Calculated properties

HgSnN2 (I-42d, tetragonal) by optB88-vdW => unit cell volume (16 atoms) 270.9 Å³
LiBiO2 (R-3m, rhombohedral) by r²SCAN => volume of the conventional unit cell (hexagonal axes, Z = 3) 161.2 Å³, volume per atom 13.43 Å³